crystal  space group  functional  remark  result
Co-Ni-Pd compound Co2NiPd  P4/nmm  r2SCAN  -  magnetic moment 4.86 μB per formula unit
Fe-Cu-Co compound Fe3Cu2Co2  C2/m  MS1  another spin order may be lower  net moment 11.44 μB/formula unit
Fe-Co-Cu compound Fe6Co9Cu  P4/mmm  r2SCAN  -  total magnetic moment per formula unit 33.53 μB
Br2OOs  Immm  r2SCAN+rVV10  -  magnetic moment 0.00 μB per formula unit
Mn-Al compound MnAl5  C2/m  r2SCAN  -  total magnetic moment 0.00 μB/formula unit
SrLa2MnO5 (strontium lanthanum manganese oxide)  I4/mcm  PBE+U  -  total magnetic moment 0.00 μB per formula unit
As2KMn4NaTe2  Amm2  r2SCAN+rVV10  -  magnetic moment per formula unit 0.00 μB
KLaRu2O6 (potassium lanthanum ruthenium oxide)  Imm2  PBEsol  -  total magnetic moment 3.24 μB per formula unit